compound	space group	system	method	remark	result
triclinic Pr3Rb3P4S16	P-1, No. 2	Pr interstitial	r2SCAN+rVV10 with HSE06 band edges	further charges may be stable	number of unpaired electrons outside 4f shells in charge state +3 0.00; number of unpaired electrons outside 4f shells in charge state +1 0.00; number of unpaired electrons outside 4f shells in charge state 0 1; number of unpaired electrons outside 4f shells in charge state -1 0.00; number of unpaired electrons outside 4f shells in charge state -3 0.00
monoclinic InCaF5	C2/c, No. 15	substitutional Sm on the Ca site	r2SCAN with HSE06 band edges	-	number of unpaired electrons outside 4f shells in charge state +1 0.00; number of unpaired electrons outside 4f shells in charge state 0 1; number of unpaired electrons outside 4f shells in charge state -1 0.00
CsTbZnSe3	Cmcm	Zr on Tb's site	r2SCAN+rVV10 with HSE06 band edges	-	number of unpaired electrons outside 4f shells in charge state +1 0.00; number of unpaired electrons outside 4f shells in charge state 0 1; number of unpaired electrons outside 4f shells in charge state -1 2
kesterite SnZnAg2S4	-	substitutional Gd on the Ag site, site 2c at 0 0.5 0.25	r2SCAN with HSE06 band edges	-	number of unpaired electrons outside 4f shells in charge state +2 0.00; number of unpaired electrons outside 4f shells in charge state +1 1; number of unpaired electrons outside 4f shells in charge state 0 0.00
tetragonal V2ZrCaO8	I-4m2, No. 119	substitutional Ho on the Ca site	r2SCAN with HSE06 band edges	further charges may be stable	number of unpaired electrons outside 4f shells in charge state +1 0.00; number of unpaired electrons outside 4f shells in charge state 0 1
tetragonal MoCu2Se4	P-42m, No. 111	substitutional Sm on the Cu site	r2SCAN+rVV10 with HSE06 band edges	further charges may be stable	number of unpaired electrons outside 4f shells in charge state +2 0.00; number of unpaired electrons outside 4f shells in charge state +1 1; number of unpaired electrons outside 4f shells in charge state 0 0.00